Computed values

La2ScZrPt2 in #72 by r²SCAN -> reflectivity for light of wavelength 450 nm 47 %, reflectivity for light of wavelength 550 nm 55 %, reflectivity for light of wavelength 633 nm 55 %, reflectivity for light of wavelength 650 nm 55 %
Y3Ir2Si3 in #63 by r²SCAN -> reflectivity for light of wavelength 450 nm 40 %, reflectivity for light of wavelength 550 nm 42 %, reflectivity for light of wavelength 633 nm 45 %, reflectivity for light of wavelength 650 nm 45 %
Ca5Ge2P in #55 by r²SCAN -> reflectivity for light of wavelength 450 nm 43 %, reflectivity for light of wavelength 550 nm 42 %, reflectivity for light of wavelength 633 nm 40 %, reflectivity for light of wavelength 650 nm 40 %
Ca4YZn5 in P4/mmm by r²SCAN -> reflectivity for light of wavelength 450 nm 54 %, reflectivity for light of wavelength 550 nm 48 %, reflectivity for light of wavelength 633 nm 49 %, reflectivity for light of wavelength 650 nm 52 %
ScIn2Sn in P4/mmm by r²SCAN -> reflectivity for light of wavelength 450 nm 63 %, reflectivity for light of wavelength 550 nm 68 %, reflectivity for light of wavelength 633 nm 69 %, reflectivity for light of wavelength 650 nm 69 %
Y2Mn2C3 in #12 by r²SCAN -> reflectivity for light of wavelength 450 nm 42 %, reflectivity for light of wavelength 550 nm 41 %, reflectivity for light of wavelength 633 nm 48 %, reflectivity for light of wavelength 650 nm 48 %
Y2MgHfN in P4/mmm by r²SCAN -> reflectivity for light of wavelength 450 nm 46 %, reflectivity for light of wavelength 550 nm 45 %, reflectivity for light of wavelength 633 nm 47 %, reflectivity for light of wavelength 650 nm 48 %
MgZr9In2 in #123 by r²SCAN -> reflectivity for light of wavelength 450 nm 52 %, reflectivity for light of wavelength 550 nm 54 %, reflectivity for light of wavelength 633 nm 58 %, reflectivity for light of wavelength 650 nm 59 %